H-LaBO3 [P21/m]
functional: r2SCAN
lowest optical phonon at the zone centre (negative if imaginary): 84.95 cm⁻¹
mean linear thermal expansion coefficient at 300 K: 12.99 10⁻⁶/K
mean Grüneisen parameter at 300 K: 1.768
heat capacity at constant pressure at 300 K: 85.85 J/(mol K)
entropy at 298.15 K: 97.20 J/(mol K)

Ti8PdSi2Sb4 [I-42m]
functional: r2SCAN
energy above hull: 0.0 meV/atom
cohesive energy: 4.78 eV/atom
states at Fermi level: 0.79 per eV per atom
unenhanced Sommerfeld coefficient: 27.9 mJ/(mol K²)
density: 6.46 g/cm³
formation energy with spin-orbit coupling: -0.707 eV/atom

Ni2Si (dinickel silicide) [Pmmn], (010) slab, 5.6 Å thick film
functional: PBEsol+DMFT
electronic heat capacity coefficient γ: 6.483 mJ/(mol K²)

V2AlC MAX phase [P63/mmc]
functional: PBEsol+DMFT
electronic heat capacity coefficient γ: 7.212 mJ/(mol K²)
experiment: Sommerfeld coefficient 9.08 mJ/(mol K²) (MAX phase, low-temperature heat capacity)

Ir3PtCoNi [Pm], 1 + 1 superlattice
functional: PBEsol+DMFT
electronic heat capacity coefficient γ: 67.14 mJ/(mol K²)

In4LiZr3 [P4/mmm]
functional: r2SCAN
energy above hull: 4 meV/atom
cohesive energy: 3.95 eV/atom
states at Fermi level: 0.49 per eV per atom
unenhanced Sommerfeld coefficient: 9.20 mJ/(mol K²)
density: 7.33 g/cm³

Ni2RhY6 [Immm]
functional: PBEsol+DMFT at 600 K with a fixed double counting
magnetic ions' share of the states at the poorer edge of the gap by DMFT, taken as 0 if there is no gap or a wide band sets it: 0.00 %
electronic heat capacity coefficient by DMFT: 20.16 mJ/(mol K²)

Fe2Hf3Zn [P4/mmm]
functional: r2SCAN
energy above hull: 54 meV/atom
cohesive energy: 5.16 eV/atom
states at Fermi level: 0.49 per eV per atom
unenhanced Sommerfeld coefficient: 6.96 mJ/(mol K²)
density: 12.02 g/cm³
formation energy with spin-orbit coupling: -0.185 eV/atom

CGa2V6(101) surface [I4/mmm], 8.8 Å thick film
functional: PBEsol+DMFT
electronic heat capacity coefficient γ: 20.673 mJ/(mol K²)

Li2BeF4 [Fd-3m]
functional: r2SCAN+rVV10, quasi-harmonic to first order, at constant pressure, with the electrons' part, if any
heat capacity at constant pressure at 300 K by r2SCAN: 134.4 J/(mol K)
experiment: Li2BeF4 (R-3): heat capacity 135.3 J/(mol K) (298 K)

Mo3S6Se2W [P-6m2]
functional: r2SCAN+rVV10
isochoric heat capacity (50 K): 37 J/(mol K)
isochoric heat capacity (100 K): 114 J/(mol K)
isochoric heat capacity (200 K): 217 J/(mol K)
isochoric heat capacity (298 K): 257 J/(mol K)
isochoric heat capacity (600 K): 288 J/(mol K)
isochoric heat capacity (1000 K): 295 J/(mol K)

Cd4Mn5SbTe8 [I-4m2]
functional: r2SCAN+rVV10, quasi-harmonic to first order, at constant pressure, with the electrons' part, if any
heat capacity at constant pressure at 300 K by r2SCAN: 439 J/(mol K)

HgMgSb4Si2 [I-4]
functional: PBEsol
lowest optical phonon at the zone centre (negative if imaginary): 29.18 cm⁻¹
mean linear thermal expansion coefficient at 300 K: 3.579 10⁻⁶/K
mean Grüneisen parameter at 300 K: 0.411
heat capacity at constant pressure at 300 K: 185.68 J/(mol K)
entropy at 298.15 K: 309.12 J/(mol K)

C5MoTi4 [R-3m]
functional: r2SCAN, quasi-harmonic to first order, at constant pressure, with the electrons' part, if any
heat capacity at constant pressure at 300 K by r2SCAN: 179 J/(mol K)

Ca2Ni3ZnP4 [P-4m2]
functional: r2SCAN
energy above hull: 84 meV/atom
cohesive energy: 4.14 eV/atom
states at Fermi level: 0.31 per eV per atom
unenhanced Sommerfeld coefficient: 7.2 mJ/(mol K²)
density: 4.94 g/cm³

Al2Ca5Sb6 [Pbam]
functional: r2SCAN+rVV10
vibrational entropy (50 K): 64 J/(mol K)
vibrational entropy (100 K): 183 J/(mol K)
vibrational entropy (200 K): 365 J/(mol K)
vibrational entropy (298 K): 485 J/(mol K)
vibrational entropy (600 K): 706 J/(mol K)
vibrational entropy (1000 K): 870 J/(mol K)